Computed values

Cd2 Hg2 Se1 Te3 [#8] by r²SCAN → unit cell volume 1083 Å³, number of formula units Z 4, volume per atom 33.85 Å³
InGa2Al2N5 [Cm] by PET-OMat-S (machine-learned potential) → unit cell volume 240.8 Å³, number of atoms in the cell 20, volume per atom 12.04 Å³
Ge2 O5 Pb1 [#14] by HSE → cell volume 572.2 Å³, number of formula units Z 4, volume per atom 17.88 Å³
Mg1 O4 Sr3 [#221] by GGA-PBE → unit cell volume (Z = 1) 129.4 Å³, volume per atom 16.18 Å³
Bi3 In4 [#220] by r2SCAN+rVV10 → unit cell volume 814.8 Å³, number of formula units Z 4, volume per atom 29.10 Å³
Fe1 O6 Sr2 V1 [#123] by GGA-PBEsol → unit cell volume 110.4 Å³, number of atoms in the cell 10
B4 Gd1 Ni4 Sm1 [#123] by PBE+U → unit cell volume (10 atoms) 123.6 Å³
Ni2 Si2 Ta1 [#139] by SevenNet-l3i5 (machine-learned potential) → unit cell volume 130.5 Å³, number of formula units Z 2
Cd3 Hg2 Se3 Te2 [#8] by MACE-MPA-0+D3(BJ) (machine-learned potential) → cell volume V 629.5 Å³, number of formula units Z 2, volume per atom 31.48 Å³
Nb1 Si1 Zr1 [#139] by r²SCAN → unit cell volume 217.4 Å³, number of atoms in the cell 12
As1 Ga5 Sc1 [#25] by r²SCAN → cell volume V (Z = 10) 1436 Å³
Cu1 Mo3 [#71] by EAM (force field) (remark: doubtful: it relaxed to a cell whose proportions differ from the given one's by over 8%) → unit cell volume 121.5 Å³, number of atoms in the cell 8
Ge1 Hf1 O6 Sr2 [#225] by GGA-PBEsol → conventional cell volume 487.0 Å³, number of atoms in the cell 40
Ho1 Ni1 Sn1 [#62] by r²SCAN → unit-cell volume 238.3 Å³, number of formula units Z 4
Ca2Pt3Si [R-3m] by r²SCAN → conventional cell volume (hexagonal axes) 322.4 Å³, number of formula units Z 3, volume per atom 17.91 Å³
La1 O6 Sb1 Ti1 [#149] by SevenNet-l3i5 (machine-learned potential) → unit cell volume 125.5 Å³, number of formula units Z 1, volume per atom 13.95 Å³